Simulation summary

With r²SCAN+rVV10, we obtain for YSiI in P-3m1 a density of 4.92 g/cc, a formation energy with respect to competing phases of -13 meV/atom, a cohesion energy of 4.71 eV atom⁻¹ and a density of states at the Fermi level of 0.26 per eV per atom.
With DFT-PBEsol, we obtain for YScAs2 in P4/mmm an intrinsic (phonon-limited) resistivity along the easy transport direction at 300 K of 20.26 micro-ohm cm, a resistivity anisotropy ρ_max/ρ_min of 1.26, a resistivity due to phonon scattering at 77 K, calculated with Ziman's formula of 2.88 micro-ohm cm, a phonon-limited (1/ρ)(dρ/dT) at T = 300 K of 0.38 % per K, a Drude relaxation time at 300 K of 32.6 fs and a plasma frequency (PBEsol) of 2.53 eV.
With AFQMC on cohesion (against r²SCAN+rVV10), we obtain for zinc-blende copper(I) chloride in F-43m a change in cohesive energy on going from DFT to auxiliary-field QMC of -0.15 eV atom⁻¹.
Calculations on WMo2S6 in Cm (+0.75% [010] uniaxial strain) with optB88-vdW yield a calculated energy band gap of 0.9 eV.